crystal; symmetry; method; result
Ba3MnTi2O9; P63mc; r2SCAN+U; "mean on-site force constant Φ_ii of Ba 119 N/m; mean on-site force constant Φ_ii of Mn 405 N/m; mean on-site force constant Φ_ii of Ti 332 N/m; mean on-site force constant Φ_ii of O 173 N/m"
mu-Fe6Ta7; -; r²SCAN; "mean on-site force constant Φ_ii of Ta 197 N/m; mean on-site force constant Φ_ii of Fe 184 N/m"
AuRb3Ge4; No. 59; r²SCAN; "mean on-site force constant Φ_ii of Rb 23 N/m; mean on-site force constant Φ_ii of Au 81 N/m; mean on-site force constant Φ_ii of Ge 106 N/m"
Ru7TiO16; No. 71; r²SCAN; "mean on-site force constant Φ_ii of Ti 168 N/m; mean on-site force constant Φ_ii of Ru 441 N/m; mean on-site force constant Φ_ii of O 228 N/m"
SnP2Se6; R3; r2SCAN+rVV10; "mean on-site force constant Φ_ii of Sn 135 N/m; mean on-site force constant Φ_ii of P 285 N/m; mean on-site force constant Φ_ii of Se 120 N/m"
K2ZrF6 (potassium hexafluorozirconate); No. 15; r²SCAN; "mean on-site force constant Φ_ii of K 45 N/m; mean on-site force constant Φ_ii of Zr 448 N/m; mean on-site force constant Φ_ii of F 113 N/m"
USr2Cs3Te6; No. 12; r2SCAN+rVV10; "mean on-site force constant Φ_ii of Cs 27 N/m; mean on-site force constant Φ_ii of Sr 63 N/m; mean on-site force constant Φ_ii of U 167 N/m; mean on-site force constant Φ_ii of Te 64 N/m"
CsCl-type CaPd; Pm-3m; r²SCAN; "mean on-site force constant Φ_ii of Ca 71 N/m; mean on-site force constant Φ_ii of Pd 38 N/m"
Ag2FeSnSe4; Pmn21; r2SCAN+rVV10; "mean on-site force constant Φ_ii of Ag 51 N/m; mean on-site force constant Φ_ii of Fe 121 N/m; mean on-site force constant Φ_ii of Sn 169 N/m; mean on-site force constant Φ_ii of Se 115 N/m"
ZnBaPF; No. 129; r²SCAN; "mean on-site force constant Φ_ii of Ba 99 N/m; mean on-site force constant Φ_ii of Zn 72 N/m; mean on-site force constant Φ_ii of P 108 N/m; mean on-site force constant Φ_ii of F 66 N/m"
AgTiF5; C2/c; r²SCAN; "mean on-site force constant Φ_ii of Ag 57 N/m; mean on-site force constant Φ_ii of Ti 472 N/m; mean on-site force constant Φ_ii of F 125 N/m"
CuCo2P2O8; No. 2; r2SCAN+U; "mean on-site force constant Φ_ii of Cu 222 N/m; mean on-site force constant Φ_ii of Co 174 N/m; mean on-site force constant Φ_ii of P 978 N/m; mean on-site force constant Φ_ii of O 345 N/m"
CsCl-type ZnEr; -; r²SCAN; "mean on-site force constant Φ_ii of Er 86 N/m; mean on-site force constant Φ_ii of Zn 53 N/m"
VCsOF3; No. 55; r2SCAN+U; "mean on-site force constant Φ_ii of Cs 33 N/m; mean on-site force constant Φ_ii of V 554 N/m; mean on-site force constant Φ_ii of O 276 N/m; mean on-site force constant Φ_ii of F 121 N/m"
orthorhombic perovskite sodium nickel fluoride; -; r2SCAN+U; "mean on-site force constant Φ_ii of Na 55 N/m; mean on-site force constant Φ_ii of Ni 243 N/m; mean on-site force constant Φ_ii of F 110 N/m"
ScNaAs2O7; No. 5; r²SCAN; "mean on-site force constant Φ_ii of Na 60 N/m; mean on-site force constant Φ_ii of Sc 254 N/m; mean on-site force constant Φ_ii of As 788 N/m; mean on-site force constant Φ_ii of O 279 N/m"